Calculations on TaPd₆Cu₅ [Cmmm, no. 65] with optB88-vdW (remark: doubtful: it includes the strain energy of another functional's geometry) yield an E_form of -0.22 eV per atom.

With r2SCAN+U+rVV10, we obtain for CsTl₂MoBr₈ [P2/m, no. 10] an E_form of -0.94 eV per atom.

With DFT-r2SCAN, we obtain for BaCa₉Ir₂₀ [P-3m1, no. 164] an E_form of -0.48 eV per atom.

Calculations on Lu₃ScTe₃O₄ [Amm2, no. 38] with SevenNet-l3i5 (machine-learned potential) yield an E_form of -2.55 eV per atom.